Simulation summary

At the r2SCAN meta-GGA level, NaFeS₂ in #14 shows a volume of the unit cell of 354.2 Å³ and a number of atoms in the cell of 16. At the HSE06 hybrid DFT level, ZnAlBO4 in I-4 shows a unit-cell volume of 142.0 Å³ and a number of atoms in the cell of 14. At the r2SCAN+rVV10 level, PbFCl-type SrClF shows a conventional cell volume (Z = 2) of 116.6 Å³. At the r2SCAN meta-GGA level, NaZnAl₁₃Te₂₀ in #1 shows a unit cell volume of 1143 Å³ and a number of formula units Z of 1. At the DFT (PBEsol) level, hcp Re in P63/mmc shows a volume of the unit cell (2 atoms) of 29.12 Å³ and a volume per atom of 14.56 Å³. According to r2SCAN meta-GGA, ReGe₂ in #12 has a unit-cell volume of 193.1 Å³, a number of formula units Z of 4 and a volume per atom of 16.09 Å³. According to PET-OMat-S (machine-learned potential), VCuZn₂ in #123 (remark: not the ground state) has a volume of the conventional unit cell (4 atoms) of 54.87 Å³. According to rev-vdW-DF2, VZrSe₄ in #187 has a conventional cell volume (Z = 1) of 135.7 Å³ and a volume per atom of 22.61 Å³. At the r2SCAN meta-GGA level, RbInSe₂ in #140 shows a volume of the unit cell (Z = 4) of 494.2 Å³. According to r2SCAN meta-GGA, IrAgCu₃ in #8 has a unit cell volume of 133.3 Å³ and a number of formula units Z of 2. According to DFT-LDA, GaAl in R-3m has a cell volume (hexagonal axes, 6 atoms) of 97.88 Å³. At the r2SCAN meta-GGA level, KIr4O8 in I4/m shows a cell volume (Z = 2) of 317.2 Å³.